Computed values

[r²SCAN+rVV10 with HSE06 band edges] tetragonal germanium dioxide (100)/rhombohedral gallium fluoride (11-20) heterojunction: valence band step from GaF3 to GeO2 = 3.15 eV, conduction band step from GaF3 to GeO2 = -0.86 eV
[r²SCAN+rVV10 with HSE06 band edges] tetragonal zinc fluoride (110)/cubic silicon (110) heterojunction: valence band step from Si to ZnF2 = -4.40 eV, conduction band step from Si to ZnF2 = 0.641 eV
[r²SCAN+rVV10 with HSE06 band edges] chalcopyrite CuBS2 (110)/rhombohedral indium monoselenide (0001) heterojunction: valence band step from InSe to CuBS2 = -0.46 eV, conduction band step from InSe to CuBS2 = 1.15 eV
[r²SCAN+rVV10 with HSE06 band edges] cubic sodium fluoride (100)/hexagonal cadmium selenide (11-20) heterojunction: valence band step from CdSe to NaF = -3.26 eV, conduction band step from CdSe to NaF = 4.11 eV
[r²SCAN+rVV10 with HSE06 band edges] Immm CsS(010) on R-3 Te4O9(0001): valence band step from Te4O9 to CsS = 3.10 eV, conduction band step from Te4O9 to CsS = 2.19 eV
[r²SCAN+rVV10 with HSE06 band edges] Fm-3m LaN(100) on Pm-3m SrTiO3(100), fit 3: valence band step from SrTiO3 to LaN = 1.35 eV, conduction band step from SrTiO3 to LaN = -1.34 eV
[r²SCAN+rVV10 with HSE06 band edges] cubic lead sulfide (110)/orthorhombic Si2CN4 (100) heterojunction: valence band step from Si2CN4 to PbS = 2.11 eV, conduction band step from Si2CN4 to PbS = -3.21 eV
[r²SCAN+rVV10 with HSE06 band edges] tetragonal copper gallium sulfide (110)/monoclinic aluminum niobate (110) heterojunction: valence band step from AlNbO4 to CuGaS2 = 2.91 eV, conduction band step from AlNbO4 to CuGaS2 = -0.02 eV
[r²SCAN+rVV10 with HSE06 band edges] P63/mmc MnTe(10-10) on Pnma BaH2(001): valence band step from BaH2 to MnTe = 1.47 eV, conduction band step from BaH2 to MnTe = -1.35 eV
[r²SCAN+rVV10 with HSE06 band edges] orthorhombic strontium hafnate (010)/cubic zinc aluminate (100) heterojunction, coincidence cell 2: valence band step from ZnAl2O4 to SrHfO3 = 1.40 eV, conduction band step from ZnAl2O4 to SrHfO3 = 1.10 eV
[r²SCAN+rVV10 with HSE06 band edges] tetragonal germanium dioxide (101)/rhombohedral manganese titanate (0001) heterojunction: valence band step from MnTiO3 to GeO2 = -2.58 eV, conduction band step from MnTiO3 to GeO2 = -2.18 eV
[r²SCAN+rVV10 with HSE06 band edges] rhombohedral antimony telluride (0001)/tetragonal rubidium azide (100) heterojunction: valence band step from RbN3 to Sb2Te3 = 1.60 eV, conduction band step from RbN3 to Sb2Te3 = -3.75 eV
[r²SCAN+rVV10 with HSE06 band edges] monoclinic yttrium disilicate (110)/orthorhombic platinum tetrafluoride (100) heterojunction: valence band step from PtF4 to Y2Si2O7 = -0.0452 eV, conduction band step from PtF4 to Y2Si2O7 = 3.27 eV
[r²SCAN+rVV10 with HSE06 band edges] rhombohedral aluminum fluoride (01-12)/rhombohedral barium hexafluorostannate (01-12) heterojunction, coincidence cell 2: valence band step from BaSnF6 to AlF3 = -0.0815 eV, conduction band step from BaSnF6 to AlF3 = 2.91 eV
[r²SCAN+rVV10 with HSE06 band edges] cubic sodium chloride (110)/tetragonal copper indium sulfide (110) heterojunction: valence band step from CuInS2 to NaCl = -3.08 eV, conduction band step from CuInS2 to NaCl = 2.42 eV
[r²SCAN+rVV10 with HSE06 band edges] orthorhombic Ta3I7 (110)/orthorhombic Sr2PdO3 (001) heterojunction: valence band step from Sr2PdO3 to Ta3I7 = 0.05 eV, conduction band step from Sr2PdO3 to Ta3I7 = -0.74 eV